First-principles data

Q: What does PBEsol+DMFT give for MgHfNiZn (space group F-43m)?
A: The γ is 5.812 mJ/(mol K²).

Task: estimate the PBEsol+DMFT result for the La2Pd2Cu (1 0 0) surface (space group Immm) (t_film = 6.8 Å).
Answer: γ 11.645 mJ/(mol K²)

Measurements on Pd (Fm-3m) find a Sommerfeld coefficient of 9.48 mJ/(mol K²).
Task: estimate the PBEsol+DMFT result for dhcp Pd.
Answer: γ 7.619 mJ/(mol K²)

Task: estimate the PBEsol+DMFT result for Pb2Pd3O5 (space group Cmmm) (at 15 GPa).
Answer: γ 7.65 mJ/(mol K²)

Task: estimate the PBEsol+DMFT result for Cr2Co3Cu (space group P4/mmm) (cell parameters taken from Cr2Rh3Cu).
Answer: γ 40.800 mJ/(mol K²)

Q: What does PBEsol+DMFT give for Ta3MoN2 (space group P-3m1) (P-3m1 order with 25% unlike pairs)?
A: The γ is 7.896 mJ/(mol K²).

Q: What does PBEsol+DMFT give for TaVMo2Mn2Ge2 (space group P-4m2) (superlattice, 2/2 stacking)?
A: The γ is 42.160 mJ/(mol K²).

Task: estimate the PBEsol+DMFT result for Sc2RuCo (space group Fm-3m).
Answer: γ 6.232 mJ/(mol K²)

Task: estimate the PBEsol+DMFT result for MgCo2BiO6 (space group R3) (-1% isotropic strain within the (0001) plane).
Answer: γ 14.13 mJ/(mol K²)

Task: estimate the PBEsol+DMFT result for ZrCrSi4C6 (space group Pmm2).
Answer: γ 9.66 mJ/(mol K²)

Q: What does PBEsol+DMFT give for Nb4V2CN5 (space group P3m1)?
A: The γ is 10.63 mJ/(mol K²).

Task: estimate the PBEsol+DMFT result for La2Ni8AlSi (space group Immm).
Answer: γ 22.99 mJ/(mol K²)

Q: What does PBEsol+DMFT give for VSn (space group P6/mmm)?
A: The γ is 7.356 mJ/(mol K²).

When NbTe2 (C2/m) is measured, the Sommerfeld coefficient is 3 mJ/(mol K²).
Q: What does PBEsol+DMFT give for 1T''-NbTe2?
A: The γ is 3.171 mJ/(mol K²).

Q: What does PBEsol+DMFT give for TaMoVCrC2 (space group P4mm)?
A: The γ is 8.880 mJ/(mol K²).

Task: estimate the PBEsol+DMFT result for HfMoInN (space group P-3m1).
Answer: γ 7.500 mJ/(mol K²)

Task: estimate the PBEsol+DMFT result for the (11-20) surface of TaFeB4 (space group P6/mmm) (4.6 Å film).
Answer: γ 41.772 mJ/(mol K²)

Q: What does PBEsol+DMFT give for MoHfTaC3 (space group Imm2)?
A: The γ is 5.928 mJ/(mol K²).

Task: estimate the PBEsol+DMFT result for TaCo (space group Cmcm).
Answer: γ 2.372 mJ/(mol K²)

Task: estimate the PBEsol+DMFT result for NiP2 (space group Pnnm) (on the lattice of NiAs2).
Answer: γ 3.540 mJ/(mol K²)

Q: What does PBEsol+DMFT give for ScNiAl2 (space group Cmcm)?
A: The γ is 4.456 mJ/(mol K²).

Task: estimate the PBEsol+DMFT result for Zn3CuS4 (space group P-43m) (+1% strain applied along the [111] axis).
Answer: γ 7.384 mJ/(mol K²)

Q: What does PBEsol+DMFT give for a (001) slab of Pd4Ni (approx. thickness: 9 Å, orientation: {100} (parent cubic basis), substitution: Pt for outermost Pd)?
A: The γ is 32.305 mJ/(mol K²).

Task: estimate the PBEsol+DMFT result for CoRuPd4Al6 (space group I4/mmm).
Answer: γ 9.95 mJ/(mol K²)

Task: estimate the PBEsol+DMFT result for TiTaGaC (space group P-3m1) (cell parameters taken from HfTaGaC).
Answer: γ 4.080 mJ/(mol K²)

Q: What does PBEsol+DMFT give for HoFe3Zn2 (space group P6/mmm)?
A: The γ is 104.46 mJ/(mol K²).

Q: What does PBEsol+DMFT give for the WCoGe (10-10) surface (space group P-62m) (t_film = 10.4 Å) (remark: doubtful: the cells may differ in a second way, such as a distortion that only some of them made, so their differences needn't come from the stated change)?
A: The γ is 11.097 mJ/(mol K²).

Q: What does PBEsol+DMFT give for MoFe2Ni (space group P4/mmm) (under an applied pressure of 2.5 GPa)?
A: The γ is 25.076 mJ/(mol K²).

Task: estimate the PBEsol+DMFT result for Ba2CoAuN (space group P4/mmm).
Answer: γ 28.130 mJ/(mol K²)

Task: estimate the PBEsol+DMFT result for Sn2NbSe2Te4 (space group P3m1).
Answer: γ 12.402 mJ/(mol K²)

Task: estimate the PBEsol+DMFT result for CaRh2TlSi (space group I4mm) (under an applied pressure of 5 GPa).
Answer: γ 4.655 mJ/(mol K²)

Q: What does PBEsol+DMFT give for Sc5Co4Ge (space group P4/mmm) (cell parameters taken from Sc5Co4Sn)?
A: The γ is 14.54 mJ/(mol K²).